HfTiZnIn (P4mm); DFT (r2SCAN); energy width of the spin-wave spectrum: 314 meV
C3H5AuClN (P2_1/m), at 2 GPa; G0W0+BSE; E_b (lowest direct exciton): 1.187 eV; optical gap (lowest bright exciton): 4.415 eV; n(589 nm) with excitonic effects: 1.929
Y4TeSeS2 (P2/m); DFT (r2SCAN); plasma frequency ω_p: 2.74 eV; √⟨v_F²⟩: 4.88 ×10⁵ m/s; ρ_0 × λ: 34.2 ×10⁻¹⁶ Ω m²; plasma frequency along the direction where it is lowest: 1.59 eV; ω_p,max: 3.22 eV; product of resistivity and electron mean free path along the most favourable axis: 25.7 ×10⁻¹⁶ Ω m²
Mg2Co (Fddd); DFT (r2SCAN); ΔE_f: 0.09 eV atom⁻¹
ZrSnPt3Se10 (P3m1), -0.8% biaxial strain in the (0001) plane; DFT (LDA); electronic density of states near the Fermi level (within about 0.4 eV): 0.191 states/eV per atom
SrHOI (P6_3mc), -3% biaxial strain in the (0001) plane, other dimensions held; HSE06+BSE; n(589 nm) with excitonic effects: 2.040
Sr2AuGa3Sn4 (P-4m2); DFT (r2SCAN) (remark: metallic, and in good metals electrons carry most of the heat); B/G ratio: 3.59; longitudinal sound velocity: 3.25 km/s; sound velocity v_T (shear mode): 1.47 km/s; average sound velocity: 1.65 km/s; T_Debye: 166 K; amorphous limit of the lattice thermal conductivity: 0.39 W/m·K
Pb2Bi2Se5 (P-3m1), electrons; HSE06 with spin–orbit coupling; highest power factor normalised by the relaxation time at 600 K with a Seebeck coefficient of magnitude no less than 100 microvolts per K: 4.2 ×10¹⁰ W/(m K² s)
Zr4Os2In5 (P2/m); Eliashberg theory (on r²SCAN's linear response, with PBEsol's spin-orbit correction); Sommerfeld coefficient γ (r2SCAN, SOC-corrected where applicable): 22.18 mJ/(mol K²); T_c (anisotropic Eliashberg, r2SCAN, any SOC correction included): 2.3 K; λ: 0.58; isotropic Eliashberg T_c (r2SCAN, SOC-corrected where applicable): 1.9 K; relative spread of the superconducting gap over the Fermi surface (r2SCAN, with any SOC correction): 45 %; defect-free London length λ_L calculated with r2SCAN, including the spin-orbit correction if any: 88 nm
HgC4N2H4Cl2 (Imma); r²SCAN+rVV10; unsigned quadrupole coupling constant (QCC) of Cl: 17.0 MHz; Cl NQR frequency ν_NQR (highest line): 8.53 MHz
beta-CaB4O7; DFT (r2SCAN); hole Fröhlich coupling constant: 7.4; dimensionless Fröhlich coupling strength for conduction electrons: 5.1
Tl2PdI2Cl4 (C2/m); r²SCAN+rVV10; V_zz at the Cl nucleus: 18.4 ×10²¹ V/m²; (V_xx − V_yy)/V_zz at the Cl site: 0.05; unsigned quadrupole coupling constant (QCC) of Cl: 36.3 MHz; Cl NQR frequency ν_NQR (highest line): 18.2 MHz